Calculated properties

La3GeS2 (Immm, No. 71) | HSE | volume of the unit cell (Z = 2) 326.4 Å³